DFT results

When Cs2PuTa3O12 (R-3m) is calculated with r2SCAN+U, the cell volume V (hexagonal axes) is 887.2 Å³, the number of formula units Z is 3 and the volume per atom is 16.43 Å³. When YAuGe (P63mc) is calculated with vdW-DF2, the cell volume V (6 atoms) is 139.7 Å³. When antiperovskite Ca3SnO (Pm-3m) is calculated with PET-MAD-S 1.6 (machine-learned potential), the cell volume V (Z = 1) is 112.0 Å³. When forsterite (Mg2SiO4) (Pnma) is calculated with r2SCAN0, the cell volume V is 283.9 Å³ and the number of formula units Z is 4. We ran DFT-PBEsol on LaSc5N6 (P-3m1) and found that its cell volume V (Z = 1) is 145.4 Å³. We ran optB88-vdW on LiMg3La2Pd4 (C222) and found that its cell volume V is 423.2 Å³ and its number of atoms in the cell is 20. When SnPtS4 (C2/m) is calculated with optB88-vdW, the cell volume V (Z = 2) is 257.5 Å³. When SrIrO6I (P312) is calculated with r2SCAN+rVV10, the cell volume V is 127.0 Å³, the number of atoms in the cell is 9 and the volume per atom is 14.11 Å³.